Cs2PdMgBr6 [I4/mmm] by GGA-PBEsol → volume of the conventional unit cell 628.7 Å³, number of atoms in the cell 20
Fe3Mn [Pm-3m] by LAK (remark: doubtful) → volume of the conventional unit cell 41.89 Å³, number of formula units Z 1
NbO6V2 [P1] by r²SCAN+U → volume of the conventional unit cell 103.0 Å³, number of atoms in the cell 9, volume per atom 11.45 Å³
CsHMoO9P2 [P21/c] by r²SCAN → volume of the conventional unit cell 872.5 Å³, number of atoms in the cell 56
cubic iron germanide by PBE+D3 → volume of the conventional unit cell 98.08 Å³, number of formula units Z 4
SrInAlTe4 [P4/nbm] by r²SCAN+D3(BJ)-ATM → volume of the conventional unit cell (14 atoms) 489.5 Å³
rhombohedral cuprous ferrite by B3LYP → volume of the conventional unit cell (hexagonal axes, 12 atoms) 141.5 Å³
N2Pa2Te [P-3m1] by r²SCAN+rVV10 → volume of the conventional unit cell 97.90 Å³, number of formula units Z 1
Cd2HgS2Se [P3m1] by MACE-MPA-0 (machine-learned potential) → volume of the conventional unit cell 167.2 Å³, number of formula units Z 1
CdO3Zn2 [P3m1] by PET-OMAD-S (machine-learned potential) → volume of the conventional unit cell (6 atoms) 78.56 Å³, volume per atom 13.09 Å³
Cd7MgSe3Te5 [Cm] by GGA-PBE → volume of the conventional unit cell 1071 Å³, number of formula units Z 2
Lu3Ni2 [C2/m] by r²SCAN → volume of the conventional unit cell (Z = 4) 411.2 Å³
Br4CdMn2Pb2Se3 [C2/m] by HSEsol → volume of the conventional unit cell 620.2 Å³, number of atoms in the cell 24
rock-salt EuTe [Fm-3m] by r²SCAN → volume of the conventional unit cell 277.7 Å³, number of formula units Z 4
HgMgSe2 [R3m] by SevenNet-l3i5 (machine-learned potential) → volume of the conventional unit cell (hexagonal axes) 348.2 Å³, number of atoms in the cell 12
SSeZn2 [P-4m2] by Stillinger-Weber (force field) → volume of the conventional unit cell 85.95 Å³, number of formula units Z 1